formula; symmetry; functional; result
RbIn2GaI8; P-3, no. 147; r²SCAN+rVV10; "unsigned quadrupole coupling constant (QCC) of In 11.5 MHz; highest NQR transition frequency for In 1.92 MHz; Vzz at the Ga nucleus -0.49 ×10²¹ V/m²; η of the EFG at Ga 0.00; unsigned quadrupole coupling constant (QCC) of Ga 2.01 MHz; highest NQR transition frequency for Ga 1.01 MHz"
ZrTiZnIn; P4mm, no. 99; r2SCAN; "unsigned quadrupole coupling constant (QCC) of Ti 4.79 MHz; highest NQR transition frequency for Ti 1.03 MHz; Vzz at the Zn nucleus -4.98 ×10²¹ V/m²; η of the EFG at Zn 0.00; unsigned quadrupole coupling constant (QCC) of Zn 14.7 MHz; highest NQR transition frequency for Zn 4.41 MHz"
Rb2Cu2ThS4; C2/m, no. 12; r2SCAN; "unsigned quadrupole coupling constant (QCC) of Cu 6.01 MHz; highest NQR transition frequency for Cu 3.30 MHz; Vzz at the Th nucleus 15.7 ×10²¹ V/m²; η of the EFG at Th 0.23; unsigned quadrupole coupling constant (QCC) of Th 1180 MHz; highest NQR transition frequency for Th 350 MHz"
ScHfAg; C2/m, no. 12; r2SCAN; "unsigned quadrupole coupling constant (QCC) of Hf 1157 MHz; highest NQR transition frequency for Hf 247 MHz; Vzz at the Ag nucleus -3.60 ×10²¹ V/m²; η of the EFG at Ag 0.18"
Nb2Au2Al; Cmmm, no. 65; r2SCAN; "unsigned quadrupole coupling constant (QCC) of Al 7.34 MHz; highest NQR transition frequency for Al 2.20 MHz"
Rb2BeHfSe4; Fddd, no. 70; r²SCAN+rVV10; "unsigned quadrupole coupling constant (QCC) of Be 0.112 MHz; highest NQR transition frequency for Be 0.056 MHz; Vzz at the Hf nucleus -12.4 ×10²¹ V/m²; η of the EFG at Hf 0.46; unsigned quadrupole coupling constant (QCC) of Hf 1010 MHz; highest NQR transition frequency for Hf 212 MHz"
mercury(II) hydroxide fluoride (Hg(OH)F); P212121, no. 19; r2SCAN; "unsigned quadrupole coupling constant (QCC) of H 0.155 MHz; highest NQR transition frequency for H 0.119 MHz; Vzz at the F nucleus 1.99 ×10²¹ V/m²; η of the EFG at F 0.75"
NaICl6; C2/c; r²SCAN+rVV10; "unsigned quadrupole coupling constant (QCC) of I 39.5 MHz; highest NQR transition frequency for I 10.5 MHz"
C14H2F10N2; P21/c, no. 14; r²SCAN+rVV10; "unsigned quadrupole coupling constant (QCC) of N 5.10 MHz; highest NQR transition frequency for N 3.92 MHz"
C19H13Cl2NO2S; P-1, no. 2; r²SCAN+rVV10; "unsigned quadrupole coupling constant (QCC) of S 40.0 MHz; highest NQR transition frequency for S 21.8 MHz"
Zr3GaN; Cmcm, no. 63; r2SCAN; "unsigned quadrupole coupling constant (QCC) of N 0.247 MHz; highest NQR transition frequency for N 0.232 MHz"
TaNb2W; P4/mmm; r2SCAN; "unsigned quadrupole coupling constant (QCC) of Nb 3.23 MHz; highest NQR transition frequency for Nb 0.539 MHz; Vzz at the W nucleus -3.06 ×10²¹ V/m²; η of the EFG at W 0.00"